Calculated properties

crystal & space group & functional & minimum optical mode frequency at Γ from a machine-learning force field (MLFF, imaginary modes negative) [cm^-1] & ω$_{max}$(Γ) (MLIP, no LO-TO splitting) [cm^-1] & lowest cell-doubling zone-boundary phonon frequency (MLIP, imaginary modes shown as negative) [cm^-1] & frequency of the most unstable phonon mode with a machine-learned interatomic potential (negative, or 0 if all modes are stable) [cm^-1] & maximum phonon frequency (machine-learning potential) [cm^-1] & mean phonon frequency ⟨ω⟩ (MLIP) [cm^-1] \\
\hline
tetragonal sodium lanthanum oxide (NaLaO$_2$) & I4$_1$/amd, #141 & PET-MAD, harmonic (on a structure that the potential relaxed and DFT didn't) & 78 & 366 & 58 & 0 & 580 & 227 \\